With HSE, we obtain for AcZnAsO [P4/nmm, #129] a calculated minimum direct band gap of 1.202 eV.
Experimentally, Ca2MgSi2O7 (P-421m) has a refractive index of 1.633 (akermanite, single crystal, at 589 nm, single listed index) and a size of the birefringence of 0.007 (akermanite, at 589 nm). Calculations on Ca2MgSi2O7 [P-421m] with HSE yield a high-frequency dielectric constant of 2.66, a refractive index n of 1.63, a Δn of 0.008, a reflectance in the transparent region below the gap of 0.057 and an electronic polarizability αe of 13.0 Å³ per formula unit.